Within perturbation theory (r2SCAN), Y3AgCuAuTe6 (P3, trigonal) (temperature: 900, bands: hse06, carriers: holes, doping: 19) is found to have an optical dielectric constant (AMSET input) of 10.6. Within perturbation theory (r2SCAN+U), AgCu3O2 (Cmce, orthorhombic) (temperature: 600, bands: hse06, carriers: holes, doping: 19) is found to have an optical dielectric constant (AMSET input) of 6.7. Within perturbation theory (r2SCAN), Bi2SeS2 (Pnma, orthorhombic) is found to have an optical dielectric constant (AMSET input) of 12.8.